We ran PET-OMat-S (machine-learned potential) on ordered PbSe<sub>0.5</sub>Te<sub>0.5</sub> (No. 156) and found that its volume of the unit cell (4 atoms) is 163.7 Å³ and its volume per atom is 40.92 Å³. When F<sub>12</sub>Fe<sub>3</sub>Ga (No. 167) is calculated with DFT (PBEsol), the volume of the unit cell (hexagonal axes, 96 atoms) is 1230 Å³. When CsGaSe2 (C2) is calculated with r2SCAN meta-GGA, the volume of the unit cell is 626.9 Å³, the number of formula units Z is 4 and the volume per atom is 39.18 Å³. We ran DFT (PBE) on Cu3NiAl4 (Im-3m) and found that its volume of the unit cell (16 atoms) is 207.3 Å³. When HfN<sub>4</sub>TiZr<sub>2</sub> (No. 156) is calculated with HSE06 hybrid DFT, the volume of the unit cell is 89.50 Å³ and the number of formula units Z is 1. We ran BEEF-vdW on Cd<sub>3</sub>S<sub>2</sub>Te<sub>3</sub>Zn<sub>2</sub> (No. 44) and found that its volume of the unit cell is 596.0 Å³ and its number of formula units Z is 2. When Fe<sub>10</sub>O<sub>27</sub>Sr<sub>10</sub> (No. 25) is calculated with r2SCAN+U, the volume of the unit cell (Z = 1) is 578.1 Å³ and the volume per atom is 12.30 Å³. When Pd<sub>3</sub>Pt<sub>3</sub>Si<sub>2</sub> (No. 47) is calculated with DFT (PBEsol), the volume of the unit cell (8 atoms) is 113.1 Å³. When PbPd3S4 (Pmmm) is calculated with PET-OMat-S (machine-learned potential), the volume of the unit cell (Z = 1) is 176.6 Å³. We ran MACE-MPA-0+D3(BJ) (machine-learned potential) on Cd<sub>2</sub>SeTe<sub>3</sub>Zn<sub>2</sub> (No. 160) and found that its volume of the unit cell (hexagonal axes, 24 atoms) is 726.7 Å³. When Al<sub>3</sub>As<sub>2</sub>P (No. 44) is calculated with r2SCAN meta-GGA, the volume of the unit cell (Z = 2) is 264.4 Å³. When CdMgS<sub>5</sub>Zn<sub>3</sub> (No. 160) is calculated with PET-OMat-S (machine-learned potential), the volume of the unit cell (hexagonal axes) is 656.9 Å³ and the number of formula units Z is 3.